crystal	space group	method	result
Ni6Zn2N	P4/mmm, No. 123	SG4	unit cell volume 95.04 Å³; number of formula units Z 1; volume per atom 10.56 Å³
Li7BiTe2	I4/mmm, No. 139	r2SCANh	unit cell volume 425.0 Å³; number of formula units Z 2; volume per atom 21.25 Å³
VRuSi	F-43m	PBE	unit cell volume 186.7 Å³; number of formula units Z 4
SbGaN2	P3m1	PBE+D3(BJ)	unit cell volume (4 atoms) 62.56 Å³; volume per atom 15.64 Å³
CoSb3	Im-3	HSEsol	unit cell volume 710.4 Å³; number of formula units Z 8; volume per atom 22.20 Å³
hexagonal lanthanum oxysulfide	-	vdW-DF-cx	unit cell volume 96.65 Å³; number of atoms in the cell 5; volume per atom 19.33 Å³
NbRuGe	P-6m2, No. 187	PET-MAD-S 1.6 (machine-learned potential)	unit cell volume 46.33 Å³; number of atoms in the cell 3; volume per atom 15.44 Å³
CoNi3Si8	P4/mmm, No. 123	GFN1-xTB (tight binding)	unit cell volume (12 atoms) 174.9 Å³
Mo6Co6C	Fd-3m, No. 227	PBE	unit cell volume (104 atoms) 1277 Å³
CaIr2O5	P2_1/m, No. 11	r2SCAN	unit cell volume (Z = 8) 732.8 Å³
LiAg3Ti2O6	C2/m, No. 12	vdW-DF-cx	unit cell volume 289.2 Å³; number of atoms in the cell 24
Sc4AsP2Bi	P2/m, No. 10	HSE06	unit cell volume 168.0 Å³; number of atoms in the cell 8